Simulation summary

[HSE] La2CuSnS5 (Cmc21, orthorhombic): computed band gap with spin-orbit coupling = 0.00 eV
[learned potential, on a structure that it relaxed and DFT didn't] Ti3GaC2 MAX phase, (0001) surface plane: adsorption energy of CO by a learned potential, on a structure that it relaxed and DFT didn't = -2.56 eV
[r2SCAN+U] Ba2Sr6MnTi7O22 (Cmm2, orthorhombic): net moment = 0.00 μB per atom
[r2SCAN+rVV10 shifted to the HSE06 gap] K2RuONI5 (Pnma, orthorhombic): refractive index at long wavelengths = 2.20, electronic permittivity = 4.84, refractive index at 589 nm = 2.43, birefringence at long wavelengths = 0.094, birefringence at 589 nm = 0.155, onset of direct absorption at 1 per μm = 2.46 eV
[r²SCAN] YNiCuIn (F-43m): states at the Fermi level per eV per atom of its element (Y 4d) = 0.81, states at the Fermi level per eV per atom of its element (Ni 3d) = 0.79, states at the Fermi level per eV per atom of its element (Cu 3d) = 0.15, states at the Fermi level per eV per atom of its element (In 5s) = 0.024, states at the Fermi level per eV per atom of its element (In 5p) = 0.55
[r2SCAN+rVV10 with HSE06 band edges] CdAs2 (I4122, tetragonal), carbon on the arsenic site (C_As), at the allowed chemical potentials that minimize its formation energy: formation energy with Fermi level at valence band top (charge 0) = 3.66 eV, formation energy with Fermi level at valence band top (charge -1) = 3.67 eV
[DD-RSH-CAM] ZnSnF6 (R-3, rhombohedral), +3% (0001) biaxial strain, out-of-plane dimension fixed: computed smallest direct gap = 10.80 eV
[HSE] MgCd5S4Te2 (P3m1, trigonal), neutral tellurium vacancy (V_Te) (next to 1 Cd and 3 Mg), 36 atoms/cell: computed widest gap near the Fermi level = 0.506 eV, computed gap between filled and empty levels = 0.506 eV
[HSE] BiCo2F9 (C2, monoclinic): electronic permittivity = 2.91, refractive index = 1.71, birefringence = 0.096, reflectance below the gap = 0.068, electronic polarisability = 15.3 Å³ per formula unit
[HSE] BiGaO3 (Cm, monoclinic): computed band gap = 3.47 eV
[r2SCAN+U] CuCo2O4 (I41/amd, tetragonal): mean Bader basin volume (Cu) = 10.2 Å³, mean Bader basin volume (Co) = 7.1 Å³, mean Bader basin volume (O) = 10.0 Å³
[r²SCAN] Ba3Zn8 (Immm, orthorhombic): elastic constant (C44) = 13.7 GPa, elastic constant (C55) = 7.1 GPa, elastic constant (C66) = 1.7 GPa
[r2SCAN-L] Mg2AuRh (Fm-3m): volume = 16.0 Å³ per atom
[HSE] NaErSiO4 (Pnma, orthorhombic) (remark: 4f levels left out): computed band gap = 6.07 eV
[r2SCAN+U] NpSnCl6 (R-3, rhombohedral): energy above hull = 74 meV/atom, density = 3.90 g/cm³
[HSE] Ba2YAgO4 (P4/mmm): computed smallest direct gap = 3.305 eV
[r²SCAN] Li3Hg2SbO6 (C2/m, monoclinic): mean Bader charge (Li) = 0.91 e, mean Bader charge (Hg) = 1.00 e, mean Bader charge (Sb) = 2.96 e, mean Bader charge (O) = -1.28 e
[r²SCAN] Sc3SbSe2 (Immm): volume = 22.1 Å³ per atom
[r2SCAN shifted to the HSE06 gap] KGa(PO4)F (Pna21): onset of direct absorption at 1 per μm = 7.51 eV, computed onset above band gap = 1.05 eV, onset of direct absorption at 10 per μm = 8.15 eV, direct absorption at 589 nm = 0.00 per μm, efficiency of an ideal solar cell 0.5 μm thick by direct absorption = 0.0 %
[r2SCAN shifted to the HSE06 gap] B2 NaCl (Pm-3m): onset of direct absorption at 10 per μm = 6.53 eV, direct absorption at 589 nm = 0.00 per μm, efficiency of an ideal solar cell 0.5 μm thick by direct absorption = 0.0 %
[HSE06 + SOC] RbZnBP2O8 (P-1, triclinic), hole-type charge carriers (remark: The holes are so heavy that they may hop rather than move in bands, which the calculation assumes): Seebeck coefficient at 300 K (doping 1e+18 per cm³) = 783 μV/K, Seebeck coefficient at 300 K (doping 1e+19 per cm³) = 585 μV/K, Seebeck coefficient at 300 K (doping 1e+20 per cm³) = 386 μV/K, Seebeck coefficient at 300 K (doping 1e+21 per cm³) = 190 μV/K
[r2SCAN + SOC] Cu2CdSnTe3Se (Cm), holes (remark: The undoped crystal's own electrons and holes change the coefficient by 10 μV/K or more up to 10¹⁹ per cm³ at 300 K, up to 10²⁰ at 600 K and up to 10²⁰ at 900 K, and the second set's often at heavier doping and lower temperature too. Those values, of which some even have their sign reversed, hang on the gap, and on giving electrons and holes the same relaxation time. r2SCAN usually makes a gap too narrow. HSE06 gives these bands a gap of 0.51 eV): highest power factor over relaxation time (300 K) = 5.7 ×10¹⁰ W/(m K² s), highest power factor over relaxation time (600 K) = 22 ×10¹⁰ W/(m K² s), highest power factor over relaxation time (900 K) = 43 ×10¹⁰ W/(m K² s)
[r²SCAN] CoNiP6 (C2/m), (100) surface, no spin: surface energy = 1.05 J/m²
[GGA-PBEsol] ScPd5As (P4/mmm, tetragonal) (remark: without LO-TO splitting): top optical phonon = 250 cm⁻¹